Li3Au3HF5 (Cm) | PBEsol (remark: doubtful: the cell and its end members may not have kept one structure) | E_mix (ref. LiAuH2 and LiAuF2, both R-3m): -51.95 meV atom⁻¹